First-principles data

Within r²SCAN, Bi₃Au₂ (P6₃/mmc) is found to have a volume of the unit cell (10 atoms) of 274.7 Å³.
Within GGA-PBEsol, PtNi (C2/m) is found to have a cell volume V (8 atoms) of 103.0 Å³ and a volume per atom of 12.87 Å³.
Co₃Mn₂Si (P3̄m1) was studied in r²SCAN, where its unit cell volume equals 66.42 Å³ and its number of formula units Z equals 1.
tin disulfide (I4̄2d) was studied in HSE, where its volume of the unit cell equals 356.6 Å³ and its number of atoms in the cell equals 12.
K₄CO₅ (P2₁) was studied in GGA-PBEsol, where its unit cell volume (Z = 2) equals 370.4 Å³.
Within MACE-MPA-0 (machine-learned potential), VTi₃CN (Imm2) is found to have a volume of the unit cell of 150.3 Å³ and a number of atoms in the cell of 12.
Within r²SCAN, sodium aurate (C2/m) is found to have a unit-cell volume (Z = 2) of 106.5 Å³.
Pd₂CoTi₃Ge₃ (Amm2) was studied in r²SCAN, where its conventional cell volume equals 267.8 Å³ and its number of atoms in the cell equals 18.